Simulation summary

- trigonal Mg2Hf4CN (P-3m1): DFT-r2SCAN color coordinate L* 75, colour parameter a* 5, CIE b* 7, CIELAB chroma C* 8
- orthorhombic Na2NpTeO7 (Ama2): DFT-r2SCAN mean atoms-in-molecules (AIM) basin volume for Na 8.7 Å3, mean atoms-in-molecules (AIM) basin volume for Np 14.1 Å3, mean atoms-in-molecules (AIM) basin volume for Te 8.4 Å3, mean atoms-in-molecules (AIM) basin volume for O 15.2 Å3
- Sc4MgRu3 (P4/mmm), 99Ru Mössbauer spectrum: DFT-r2SCAN mean isomer shift δ with respect to metallic ruthenium -0.07 mm/s
- YHSeS (Pm): HSE06+D3 ω_max(Γ) of the simulation cell 2673 1/cm, mixing energy relative to YHSe2 and YHS2 in the Pmn21 structure 9.158 meV per atom